Computed values

According to harmonic phonons (r2SCAN+U, with PBEsol+U's Born charges), Na3CuCO7P in P21/m, No. 11 has a first phononic bandgap edge ratio f_upper/f_lower from r2SCAN+U (1 when there is no gap) of 1.03, a zero-point vibrational energy (ZPVE) calculated with r2SCAN+U of 84.4 meV/atom, a vibrational contribution to the entropy at T = 298 K from r2SCAN with a Hubbard U correction of 256 J/(mol K) and a harmonic lattice specific heat at T = 298 K at the r²SCAN+U level of 226 J/(mol K).
At the PBEsol+DMFT level, Cu3NiCo4 in R-3m, No. 166 shows a γ_el of 154.56 mJ/(mol K²).
At the r2SCAN level, Sn4AuPd3Y2 in P-4m2, No. 115 shows an energy above the ground-state hull of 103 meV/atom, a cohesive energy of 4.38 eV/atom, an electronic DOS g(E_F) of 0.40 per eV per atom, an unrenormalised electronic heat capacity coefficient of 9.5 mJ/(mol K²), a ρ of 8.85 g/cc and a formation energy E_f calculated with spin–orbit coupling (SOC) of -0.685 eV/atom.
At the r2SCAN level, GaZn6NiSr2 in R-3m, No. 166 shows an energy above the ground-state hull of 67 meV/atom, a cohesive energy of 2.24 eV/atom, an electronic DOS g(E_F) of 0.44 per eV per atom, an unrenormalised electronic heat capacity coefficient of 10.5 mJ/(mol K²) and a ρ of 5.73 g/cc.
At the r2SCAN+rVV10 level, amorphous (Al2O3)0.504(HfO2)0.496 (remark: a learned potential made the glass) shows a S_vib(300 K) of 1.89 k_B per atom and a zero point energy E_ZP of 82.6 meV/atom.
According to r2SCAN, Sn2Zn2Ba in P4/nmm, No. 129 has an energy above the ground-state hull of 0.0 meV/atom, a cohesive energy of 2.77 eV/atom, an electronic DOS g(E_F) of 0.25 per eV per atom, an unrenormalised electronic heat capacity coefficient of 2.95 mJ/(mol K²), a ρ of 6.56 g/cc and a formation energy E_f calculated with spin–orbit coupling (SOC) of -0.468 eV/atom. Measurements on it find a density of 6.63 g/cm³ (CaBe2Ge2 type, measured density).
At the r2SCAN level, ReTi2B2 in P4/mbm, No. 127 shows an energy above the ground-state hull of 0.0 meV/atom, a cohesive energy of 6.76 eV/atom, an electronic DOS g(E_F) of 0.21 per eV per atom, an unrenormalised electronic heat capacity coefficient of 2.50 mJ/(mol K²), a ρ of 9.06 g/cc and a formation energy E_f calculated with spin–orbit coupling (SOC) of -0.892 eV/atom.
At the r2SCAN level, BiNi5Sc12 in Immm, No. 71 shows an energy above the ground-state hull of 0.0 meV/atom, a cohesive energy of 4.51 eV/atom, an electronic DOS g(E_F) of 0.79 per eV per atom, an unrenormalised electronic heat capacity coefficient of 33.5 mJ/(mol K²), a ρ of 4.82 g/cc and a formation energy E_f calculated with spin–orbit coupling (SOC) of -0.395 eV/atom.
At the r2SCAN level, LaY3V4O16 in C222 shows a heat capacity C_v at 50 K of 67 J/(mol K), a heat capacity C_v at 100 K of 202 J/(mol K), a heat capacity C_v at 200 K of 362 J/(mol K), a heat capacity C_v at 298 K of 444 J/(mol K), a heat capacity C_v at 600 K of 545 J/(mol K) and a heat capacity C_v at 1000 K of 576 J/(mol K).
At the PBEsol+DMFT level, WNbSiN in Pmm2 shows a γ_el of 3.488 mJ/(mol K²).
At the PBEsol+DMFT level, Sn2Co2Ba in I4/mmm, No. 139 (lattice parameters set to BaIr2Sn2 values) shows a γ_el of 22.295 mJ/(mol K²).
At the r2SCAN level, UScK2S4 in P2/m, No. 10 shows an energy above the ground-state hull of 21 meV/atom, a cohesive energy of 4.78 eV/atom, an unrenormalised electronic heat capacity coefficient of 2.56 mJ/(mol K²), a ρ of 4.04 g/cc and a formation energy E_f calculated with spin–orbit coupling (SOC) of -1.893 eV/atom.
According to PBEsol+DMFT, a (100)-oriented surface of Al2Ni2Y in I4/mmm, No. 139 (film 3.9 angstroms in thickness) has a γ_el of 13.390 mJ/(mol K²).
According to r2SCAN, PtRhRe6 in P-6m2, No. 187 has an energy above the ground-state hull of 0.0 meV/atom, a cohesive energy of 7.27 eV/atom, an electronic DOS g(E_F) of 0.51 per eV per atom, an unrenormalised electronic heat capacity coefficient of 9.68 mJ/(mol K²), a ρ of 20.21 g/cc and a formation energy E_f calculated with spin–orbit coupling (SOC) of -0.203 eV/atom.
According to r2SCAN, TiSnP2O8 in P21/m, No. 11 has a heat capacity C_v at 50 K of 32 J/(mol K), a heat capacity C_v at 100 K of 80 J/(mol K), a heat capacity C_v at 200 K of 152 J/(mol K), a heat capacity C_v at 298 K of 198 J/(mol K), a heat capacity C_v at 600 K of 260 J/(mol K) and a heat capacity C_v at 1000 K of 283 J/(mol K).
At the r2SCAN level, ordered Mg0.5Cd0.5O in R-3m, No. 166 shows a heat capacity C_v at 50 K of 5.6 J/(mol K), a heat capacity C_v at 100 K of 16.8 J/(mol K), a heat capacity C_v at 200 K of 33.8 J/(mol K), a heat capacity C_v at 298 K of 41.2 J/(mol K), a heat capacity C_v at 600 K of 47.4 J/(mol K) and a heat capacity C_v at 1000 K of 49.0 J/(mol K).